Calculated properties

Crystal & Symmetry & Theory & Volume of the unit cell (12 atoms) [Å³] \\
\hline
F$_3$NY$_2$ & P4$_2$/mcm & r²SCAN & 167.9 \\